Sc2CrN3 (space group I4/mmm, tetragonal), fixed Sc2TiN3 cell by PBEsol → average DOS within approximately ±0.2 eV of the Fermi level 0.307 states/eV per atom, spin polarization near the Fermi level 66.88 %, largest on-site spin moment 2.322 Bohr magnetons
ZnO (zinc oxide) (space group I4/m, tetragonal) by mBEEF → theoretical energy band gap 1.71 eV [expt.: ZnO (phase not stated): band gap 3.2 eV (near room temperature)]